Calculated properties

compound  space group  functional  result
LiTlC  #216  MS2  volume of the unit cell 169.1 Å³; number of formula units Z 4
Sr2Pd2Al  Fdd2  GGA-PBE  volume of the unit cell (40 atoms) 1005 Å³; volume per atom 25.12 Å³
CuBiTeSe  #26  PET-OMAD-S (machine-learned potential)  volume of the unit cell 213.4 Å³; number of formula units Z 2
β-W-type Nb3In  -  HISS  volume of the unit cell 147.3 Å³; number of atoms in the cell 8
Pb3Bi2S6  Cmcm  vdW-DF-cx  volume of the unit cell (44 atoms) 1122 Å³
InGa3As4  Pmm2  vdW-DF3-opt2  volume of the unit cell 194.2 Å³; number of formula units Z 1; volume per atom 24.28 Å³
Mg6IrCu2  #164  r²SCAN  volume of the unit cell 153.4 Å³; number of formula units Z 1; volume per atom 17.04 Å³
KBaAs  #216  r²SCAN  volume of the unit cell 475.3 Å³; number of formula units Z 4; volume per atom 39.61 Å³
EuZn7Ni8(CN)32  #121  r²SCAN  volume of the unit cell (Z = 2) 2933 Å³
GeBiInSe4  I-4m2  PET-OMat-S (machine-learned potential)  volume of the unit cell 374.1 Å³; number of atoms in the cell 14
Nb2RuMo4  #160  r²SCAN  volume of the unit cell (hexagonal axes, 21 atoms) 334.8 Å³; volume per atom 15.94 Å³
Cu3AsS3Se  #8  PET-OMat-S (machine-learned potential)  volume of the unit cell (16 atoms) 310.8 Å³
Sc3Pd2Al4  P-6  r²SCAN  volume of the unit cell 160.6 Å³; number of formula units Z 1
Pb2SnTiO6  P21/c  GGA-PBEsol  volume of the unit cell (Z = 2) 254.3 Å³
K-struvite (KMgPO4·6H2O)  -  r²SCAN  volume of the unit cell (Z = 2) 464.0 Å³
TaMo2  P4/mmm  EAM (force field)  volume of the unit cell 97.87 Å³; number of formula units Z 2